formula, space group, theory, result
Ti2MoCr, "Pmma, #51", r2SCAN meta-GGA, unit cell volume (8 atoms) 123.8 Å³; volume per atom 15.47 Å³
CsTlLi2Br4, "I-42m, #121", HSE06 hybrid DFT, unit cell volume 552.2 Å³; number of atoms in the cell 16; volume per atom 34.51 Å³
Cs2AgYCl6, "Fm-3m, #225", DFT (PBE), volume of the unit cell 1274 Å³; number of formula units Z 4
Y2C electride, -, r²SCAN+D4, "unit-cell volume (hexagonal axes, 9 atoms) 206.9 Å³"
PbTiO3, "Imma, #74", DFT (PBE), conventional cell volume (Z = 4) 249.9 Å³; volume per atom 12.50 Å³
TaNbC2, "P4/mmm, #123", PET-OMAD-S (machine-learned potential), cell volume V 43.93 Å³; number of formula units Z 1
ZrCuIn, "F-43m, #216", DFT-LDA, unit cell volume 225.5 Å³; number of atoms in the cell 12; volume per atom 18.79 Å³
BaCu2O3, "Cmmm, #65", r²SCAN+rVV10, volume of the unit cell 176.4 Å³; number of formula units Z 2
Lu2W3O12, "Pm, #6", r2SCAN meta-GGA, volume of the conventional unit cell (Z = 1) 394.1 Å³
SiC, "Cm, #8", DFT (PBE), conventional cell volume 216.8 Å³; number of atoms in the cell 20
MgCd2Zn3O6, "P31m, #157", SevenNet-0 (machine-learned potential), unit cell volume 165.8 Å³; number of atoms in the cell 12
NbHf5C6, "P-3m1, #164", HSE06 hybrid DFT, unit cell volume (Z = 1) 146.7 Å³; volume per atom 12.22 Å³
RhGe2, "C2/m, #12", r2SCAN meta-GGA, volume of the unit cell (12 atoms) 194.8 Å³
MgBe3SeTe3, "R3m, #160", SG4, "unit cell volume (hexagonal axes, Z = 3) 550.9 Å³; volume per atom 22.95 Å³"
MgTa2O6, P42/mnm, r2SCAN meta-GGA, unit cell volume (18 atoms) 204.8 Å³
Mg4CuO5, "I4/mmm, #139", DFT (PBEsol), conventional cell volume (20 atoms) 186.3 Å³; volume per atom 9.316 Å³
ScAu5Si, "P4/mmm, #123", r2SCAN meta-GGA, volume of the unit cell 126.4 Å³; number of formula units Z 1
LaIrSi, "P4/nmm, #129", DFT (PBEsol), conventional cell volume (Z = 2) 123.7 Å³
WGe2, "I4/mmm, #139", r²SCAN+SOC, conventional cell volume 90.41 Å³; number of atoms in the cell 6; volume per atom 15.07 Å³
SiO2, "I4/m, #87", SOGGA, volume of the conventional unit cell 227.0 Å³; number of atoms in the cell 24
KO, P63/mmc, SCAN, volume of the conventional unit cell 139.5 Å³; number of atoms in the cell 8; volume per atom 17.44 Å³
Zr3Nb6Ga, "P4mm, #99", DFT (PBE), unit-cell volume (10 atoms) 193.2 Å³
Yb4H4Br3Cl, "I4mm, #107", DFT (PBEsol), unit cell volume 433.5 Å³; number of atoms in the cell 24
La7Mo7O30, "R-3, #148", r²SCAN+rVV10, "unit cell volume (hexagonal axes, 132 atoms) 1705 Å³"
Ba4TeSI2, "Imma, #74", MACE-MPA-0 (machine-learned potential), cell volume V (32 atoms) 1310 Å³; volume per atom 40.93 Å³
hexagonal InGaO3, P63/mmc, r²SCANh, volume of the unit cell 113.9 Å³; number of atoms in the cell 10
BaBiS3, "Pm-3m, #221", HSE12, unit cell volume (Z = 1) 139.2 Å³; volume per atom 27.84 Å³
Ca3Cu12SnO16, C2/m, HSE06 hybrid DFT, cell volume V 695.0 Å³; number of formula units Z 2
BaAuO2, "C2/m, #12", PBEsol+D3, volume of the unit cell (16 atoms) 280.3 Å³
HgZnSeTe, "Pmm2, #25", Stillinger-Weber (force field), conventional cell volume 112.0 Å³; number of formula units Z 1
Ca2Ag11Al6, "R-3m, #166", r2SCAN meta-GGA, volume of the unit cell (hexagonal axes) 1052 Å³; number of formula units Z 3
cubic Cs2NaAlF6, "Fm-3m, #225", r2SCAN meta-GGA, unit cell volume (40 atoms) 635.6 Å³